Calculated properties

| formula | space group | theory | remark | total spin moment [μB/formula unit] |
|---|---|---|---|---|
| Fe₃Co₂Ni | Cmmm | DFT (PBEsol) | another spin order may be lower | 12.38 |
| CoPtCu₂ | P4mm | RPBE | another spin order may be lower | 1.91 |
| CsHgF | Pnma | r2SCAN meta-GGA | - | 0.00 |
| Cu₂HgSnSeS₃ | Cm | r2SCAN meta-GGA | - | 0.00 |
| Mn4CoNiCu2Sb4 | I-42m | MS2 | another spin order may be lower | 17.00 |
| NaUS₃ | P2₁/m | r2SCAN+rVV10 | - | 0.00 |
| Fe₆GaSi | P4/mmm | r2SCAN meta-GGA | - | 14.55 |
| W₂CoNiSi₂ | R3̄m | WC | another spin order may be lower | 1.41 |
| Ba₃MoO₃N₂ | Fmm2 | r2SCAN+rVV10 | - | 0.00 |
| Co2AsP | P21/m | r2SCAN meta-GGA | - | 0.6 |
| FePt₃ | I4/mmm | DFT-LDA | - | 3.55 |
| GaNbWO₆ | P2₁ | r2SCAN meta-GGA | - | 0.00 |
| Fe₁₄AlSi | Cmmm | GAM | another spin order may be lower | 34.34 |
| Mn₂AuTe₆ | Pbca | r2SCAN meta-GGA | - | 0.00 |
| BaMgCdTe₃ | Cmcm | r2SCAN meta-GGA | - | 0.00 |
| FeGe | Pnma | r2SCAN meta-GGA | - | 2.01 |
| LiNi₂Al₃ | P3̄m1 | r2SCAN meta-GGA | - | 0.00 |
| Y₂Pt₅Ge₃ | Ibam | r2SCAN meta-GGA | - | 0.00 |
| MnTe₂ | Pnnm | PBEsol+SOC | - | 0.00 |
| Y3InC | Pm-3m | r2SCAN+rVV10 | - | 0.00 |
| MnFeCo3Ni3 | P4mm | DFT-LDA | another spin order may be lower | 8.99 |
| TaPt₃ | Pmmn | DFT (PBE) | - | 0.00 |
| MgSi₅ | Pbcm | r2SCAN meta-GGA | - | 0.00 |
| GeSeS | P2₁/c | HSE06+D3 | - | 0.00 |
| SnGe2Si | C2/c | r2SCAN meta-GGA | - | 0.00 |
| MnFe₂O₄ | R3m | r2SCAN+U+rVV10 | - | 0.00 |
| Hg₂TeF₅ | P4₁2₁2 | r2SCAN+rVV10 | - | 0.00 |
| Ag₂PdCoF₆ | P1̄ | HSEsol | other calculations of this phase find no net moment | 3.0 |
| Mg₁₁HgAs₈ | C2 | r2SCANh | - | 0.00 |
| Ba₂HfVO₆ | P4/mmm | DFT (PBE) | another spin order may be lower | 1.0 |
| Sc2Hf | Cmcm | r2SCAN meta-GGA | - | 0.61 |
| CuIrO₂ | P6̄m2 | r2SCAN meta-GGA | - | 0.00 |